DFT results

When orthorhombic MgIrPdGa (space group Pmmm) is calculated with r2SCAN, the G is 49.8 GPa, the elastic modulus (E) is 136 GPa, the Poisson's ratio is 0.37, the density ρ is 11.3 g/cm³, the modulus of hydrostatic compression is 169 GPa and the Ranganathan–Ostoja-Starzewski anisotropy index is 7.6.

When orthorhombic Al5Sb3Se3 (space group Pmm2) (+2.4% uniaxial strain along [010]) is calculated with r2SCAN, the effective mass of electrons is 0.24 m_e.